As2O2S (space group P1) | HSE06 | calculated smallest direct band-gap energy E_g,dir 3.50 eV
GeO2 (space group Ama2), In substituting for Ge, 1 in 12 | PBEsol | net spin magnetic moment per cell 1 Bohr magnetons | largest on-site spin moment 0.239 Bohr magnetons
GaN, phosphorus–hydrogen complex (P_{N}–H_{i}) | r2SCAN | binding energy of the complex (P_{N}^{×} + H_{i}^{•} -> (P_{N}–H_{i})^{•}, energy cost of separating the pair) 0.04 eV | binding energy of the complex (P_{N}^{×} + H_{i}′ -> (P_{N}–H_{i})′, energy cost of separating the pair) 0.34 eV
InTaF6 (space group R-3), (01-12) surface | r2SCAN | surface ionisation energy 7.3 eV
wurtzite ZnS (space group P6_3mc), interstitial zinc (Zn_{i}) | HSE06 (remark: further charges may be stable) | emission bandwidth at 300 K for hole capture by a center of charge +1 0.44 eV
SbO(AsO4) (space group C2/c), electrons | HSE06 + SOC | maximum S²σ/τ at 300 K 2.7 ×10¹⁰ W/(m K² s) | maximum S²σ/τ at 600 K 7.5 ×10¹⁰ W/(m K² s) | maximum S²σ/τ at 900 K 13 ×10¹⁰ W/(m K² s)
YIn3S6 (space group P2_1/m), hydrogen interstitial defect (H_{i}), at the chemical potential limit most favorable to the defect | r2SCAN with HSE06 band edges | defect formation energy of the +1 charge state for E_F at the valence band edge -0.28 eV | defect formation energy of the 0 charge state for E_F at the valence band edge 1.69 eV | defect formation energy of the -1 charge state for E_F at the valence band edge 4.21 eV
Zr4CuPdAs6 (space group I-42m) | PET-OMat-S (machine-learned potential) | Voigt–Reuss–Hill shear modulus 31.53 GPa | E_VRH 86.44 GPa | Γ-point frequency of the computational cell's topmost phonon branch 222.2 cm⁻¹ | alloy formation enthalpy from the P-4m2 parent compounds Zr2PdAs3 and Zr2CuAs3 -2.532 meV/atom | Poisson's ratio (Voigt–Reuss–Hill average) 0.371 | polycrystalline longitudinal elastic wave velocity v_l 4.623 km s⁻¹